Calculated properties

Sc3MgFe2 (P4/mmm) | r2SCAN meta-GGA | modulus of rigidity 41.2 GPa | E 102 GPa | Poisson's ratio ν 0.24 | theoretical density 3.89 g/cm^3 | bulk modulus (K) 64.4 GPa | Ranganathan–Ostoja-Starzewski anisotropy index 0.18